Calculations on Zr2IrZn (Amm2) with r²SCAN yield an unscreened Drude plasma energy of 2.89 eV, a smallest principal Drude plasma energy ħω_p of 1.84 eV, a lowest plasmon excitation energy of 15.10 eV, a plasmonic figure of merit −ε′/ε″ at 633 nm of 0.16, a fraction of incident sunlight absorbed by an opaque specimen of 40 % and a T_lum (film thickness 10 nm) of 24 %. Calculations on tetragonal Zr4ZnAl (I422) with r²SCAN yield an unscreened Drude plasma energy of 2.86 eV, a smallest principal Drude plasma energy ħω_p of 2.29 eV, a lowest plasmon excitation energy of 16.41 eV, a plasmonic figure of merit −ε′/ε″ at 633 nm of 0.04, a fraction of incident sunlight absorbed by an opaque specimen of 37 % and a T_lum (film thickness 10 nm) of 17 %. Calculations on triclinic CuAuZn6 (P-1) with r²SCAN yield an unscreened Drude plasma energy of 7.24 eV, a lowest plasmon excitation energy of 12.20 eV, a plasmonic figure of merit −ε′/ε″ at 633 nm of 0.48, a fraction of incident sunlight absorbed by an opaque specimen of 27 %, a T_lum (film thickness 10 nm) of 16 % and a spectral width of the hyperbolic regime of 0.00 eV. With r²SCAN, we obtain for rhombohedral Sc3MnRh4 (R-3m) an unscreened Drude plasma energy of 4.23 eV, a smallest principal Drude plasma energy ħω_p of 4.14 eV, a lowest plasmon excitation energy of 10.39 eV, a plasmonic figure of merit −ε′/ε″ at 633 nm of 0.37, a fraction of incident sunlight absorbed by an opaque specimen of 42 % and a T_lum (film thickness 10 nm) of 35 %. With r²SCAN, we obtain for monoclinic SrMg3Ag (P21/m) an unscreened Drude plasma energy of 4.52 eV, a smallest principal Drude plasma energy ħω_p of 4.24 eV, a lowest plasmon excitation energy of 9.34 eV, a plasmonic figure of merit −ε′/ε″ at 633 nm of 1.2, a fraction of incident sunlight absorbed by an opaque specimen of 24 % and a T_lum (film thickness 10 nm) of 32 %. Calculations on cubic Hf6SnBi (Pm-3) with r²SCAN yield an unscreened Drude plasma energy of 4.05 eV, a plasmonic figure of merit −ε′/ε″ at 633 nm of 0.03, a fraction of incident sunlight absorbed by an opaque specimen of 42 %, a T_lum (film thickness 10 nm) of 26 % and an average interband ε₂ between 800 and 2500 nm of 35. Calculations on Nd3Zn11 (Immm) with r²SCAN yield an unscreened Drude plasma energy of 3.50 eV, a smallest principal Drude plasma energy ħω_p of 2.81 eV, a lowest plasmon excitation energy of 13.03 eV, a plasmonic figure of merit −ε′/ε″ at 633 nm of 0.29, a fraction of incident sunlight absorbed by an opaque specimen of 37 % and a T_lum (film thickness 10 nm) of 21 %. With r²SCAN, we obtain for tetragonal BaLa3Ag4 (P4/mmm) an unscreened Drude plasma energy of 4.40 eV, a lowest plasmon excitation energy of 10.06 eV, a plasmonic figure of merit −ε′/ε″ at 633 nm of 0.06, a fraction of incident sunlight absorbed by an opaque specimen of 43 %, a T_lum (film thickness 10 nm) of 39 % and a spectral width of the hyperbolic regime of 0.00 eV.